DFT results

Within r²SCAN+SOC, PbSiC2 (space group No. 115) is found to have a cell volume (Z = 1) of 55.79 Å³.